crystal; space group; functional; remark; result
W2Ru5Ni; No. 38; HSE12; -; "cell volume 214.5 Å³; number of formula units Z 2"
VW3N4; No. 44; GGA-PBEsol; -; "unit cell volume 154.6 Å³; number of atoms in the cell 16"
TlLuZnTe3; No. 63; r2SCAN+rVV10; -; "cell volume V (Z = 4) 734.2 Å³; volume per atom 30.59 Å³"
m-LaNbO4; -; SevenNet-0 (machine-learned potential); doubtful: this method may have relaxed the cell to another structure than the given one; unit cell volume (Z = 4) 348.6 Å³
Y3Zr3Sb2As4; No. 2; HSE06; -; cell volume V (12 atoms) 282.4 Å³
ZrAuGa; No. 186; r2SCAN-L; -; cell volume (Z = 2) 112.3 Å³
KNbSiO5; C2/c; r²SCAN; -; "unit cell volume 418.2 Å³; number of atoms in the cell 32"
Tl3MnIn3Br8; R-3m; r2SCAN+U+rVV10; -; "volume of the conventional unit cell (hexagonal axes) 1652 Å³; number of formula units Z 3; volume per atom 36.70 Å³"
ZnTe; No. 216; r2SCANh; -; volume of the unit cell (8 atoms) 228.8 Å³
VCo2Si3; No. 160; r²SCAN; -; volume of the unit cell (hexagonal axes, Z = 3) 231.3 Å³
NiAs-type BaO; No. 194; r²SCAN; -; "volume of the unit cell 82.09 Å³; number of atoms in the cell 4"
MgZnGa2Al2O8; Imm2; MACE-MPA-0 (machine-learned potential); -; "unit cell volume 287.3 Å³; number of atoms in the cell 28; volume per atom 10.26 Å³"